{"compound": "Tl2Si2O5", "space_group": "R32", "method": "r²SCAN", "unit cell volume (hexagonal axes, Z = 3) [Å³]": 474.1, "volume per atom [Å³]": 17.56}
{"compound": "triclinic W₂SSe₃", "space_group": "P1̄", "method": "rVV10", "volume of the unit cell [Å³]": 254.5, "number of formula units Z": 2}
{"compound": "orthorhombic Cd₂HgTe₃", "space_group": "Imm2", "method": "PBEsol+D3(BJ)", "cell volume V (12 atoms) [Å³]": 397.4, "volume per atom [Å³]": 33.12}
{"compound": "tetragonal silver iodide", "space_group": "P4/nmm", "method": "PBE+D3(BJ)", "conventional cell volume [Å³]": 120.6, "number of formula units Z": 2}
{"compound": "YMn2O4", "space_group": "P21/m", "method": "r²SCAN", "unit cell volume (Z = 2) [Å³]": 166.5, "volume per atom [Å³]": 11.89}
{"compound": "CdTaN2", "space_group": "I41/amd", "method": "PET-MAD-S 1.6 (machine-learned potential)", "unit cell volume (Z = 4) [Å³]": 188.5, "volume per atom [Å³]": 11.78}
{"compound": "orthorhombic CdGeSeBr₂", "space_group": "Cmcm", "method": "r²SCAN", "cell volume V [Å³]": 602.4, "number of atoms in the cell": 20}
{"compound": "orthorhombic Mg₂GaSi", "space_group": "Amm2", "method": "r²SCAN", "unit cell volume [Å³]": 153.4, "number of formula units Z": 2}
{"compound": "rhombohedral Pt₃Se₄S₂", "space_group": "R3", "method": "optB88-vdW", "remark": "doubtful: it relaxed to a cell whose proportions differ from the given one's by over 8%", "unit cell volume (hexagonal axes) [Å³]": 570.4, "number of formula units Z": 3}
{"compound": "monoclinic Pd₅Pt₃GeSi₇", "space_group": "Pm", "method": "PBEsol", "cell volume [Å³]": 237.5, "number of formula units Z": 1}
{"compound": "monoclinic Na₅Co₄O₉", "space_group": "C2/m", "method": "r2SCAN+U", "cell volume V [Å³]": 689.8, "number of atoms in the cell": 72, "volume per atom [Å³]": 9.580}
{"compound": "trigonal Tl₈TeS₃Se₄", "space_group": "P3m1", "method": "PBE+D3(BJ)", "unit cell volume [Å³]": 493.9, "number of formula units Z": 1}